Simulation summary

crystal & symmetry & case & functional & remark & result & experiment \\
\hline
In5AlN6 & R3 & - & r²SCAN & - & hole mass (harmonic mean over directions) 0.263 m_e & - \\
beta-cristobalite-type GeO₂ & I4̄2d, No. 122 & - & GGA-PBEsol & - & shear modulus (Hill average) 17.61 GPa; Young's modulus (Hill average) 43.40 GPa; elastic constant C11 59.78 GPa; elastic constant C12 -5.61 GPa; elastic constant C13 22.79 GPa & GeO2 (amorphous, vitreous): shear modulus = 18.9 GPa (77 K), Young's modulus = 43.3 GPa (298 K) \\
trigonal ordered In₀.₅Ga₀.₅Se₀.₅S₀.₅ & P3̄m1, No. 164 & - & rev-vdW-DF2 & - & formation energy -0.5 eV/atom & - \\
InAlN2 & R-3m & +1% biaxial strain in the (0001) plane & GGA-PBEsol & - & lattice constant a 3.106 Å; lattice constant c 15.22 Å; density 6.652 g/cm³; mean distance to the nearest neighbour 2.152 Å; shortest distance from Al to its first shell of neighbours 2.103 Å; longest distance from Al to its first shell of neighbours 2.103 Å & - \\
ZnTe (P doping 10^18.3/cm³, Cl doping 10^17/cm³, growth temp. 625°C, anion share 0.8) & - & - & VASP (PBEsol with hybrid band edges) & in holes, at the solubility limit & log10 of the doping limit per cm³ 17.57 & - \\
monoclinic CoMnO₃(OH) & P2₁, No. 4 & - & r²SCAN & - & formation energy -1.5 eV/atom & - \\
NaNiF5 & C2/c & - & r2SCAN+U & - & volume 12 Å³/atom & - \\
cubic SBr₄ & I4̄3m, No. 217 & - & r2SCAN+rVV10 & - & density 3.97 g/cm³; energy above competing phases 78 meV/atom; cohesive energy 1.77 eV/atom & - \\